Simulation summary

Co2Fe2Ni3 (space group Cm) | SevenNet-l3i5 (machine-learned potential) | GH: 79.33 GPa | Hill Young's modulus EH: 207.4 GPa | Poisson's ratio (Hill): 0.307 | polycrystalline P-wave velocity: 5.672 km/s | transverse sound velocity vt of the polycrystalline aggregate: 2.992 km/s | θD from elastic constants: 449.7 K
Sb3O2F5 (space group P2/c) | r²SCAN+rVV10 | effective mass of holes in the b direction: 6.8 m₀ | effective mass of holes at 3° to the c-axis: 8.7 m₀
In2S3 (space group P61), at 300 K | r²SCAN+rVV10 | phonon thermal conductivity: 2.1 W/m·K | kL (no isotope scattering): 2.1 W/m·K | κ_lat (grain size 100 nm): 1.2 W/m·K | lattice thermal diffusivity (D_lat): 1.4 mm²/s | ρc_v: 1.47 MJ/(m³ K) | heat-capacity-weighted anharmonic phonon linewidth as a percentage of frequency: 2.1
HfZr2Ni2AuZn3 (space group Amm2, #38) | DFT (r2SCAN) | distance between the nearest nickel and zinc atoms: 2.54 Å | distance between the nearest gold and zinc atoms: 2.59 Å | distance between the nearest hafnium and nickel atoms: 2.71 Å | distance between the nearest zirconium and nickel atoms: 2.73 Å
Nb4GaB (space group P4/mcc, #124) | DFT (r2SCAN) | average Bader volume of Nb: 16.0 Å3 | average Bader volume of Ga: 16.8 Å3 | average Bader volume of B: 11.5 Å3
SrMg5Sb4 (space group P-3m1, #164) | r²SCAN+rVV10 | average electron effective mass: 0.34 m₀
BiCuO3 (space group Pnma, #62) | r²SCAN shifted to the HSE06 gap | long-wavelength limit of the optical refractive index n∞: 2.72 | clamped-ion dielectric permittivity ε(∞): 7.40 | refractive index at a wavelength of 589 nm: 3.14 | long-wavelength birefringence: 0.300 | birefringence at 589 nm: 0.647 | direct absorption edge (α = 1 μm⁻¹): 1.65 eV
KUGeO5 (space group C2/c, #15) | r²SCAN+U | average Bader charge of K: 0.86 e | average Bader charge of U: 2.92 e | average Bader charge of Ge: 2.47 e | average Bader charge of O: -1.25 e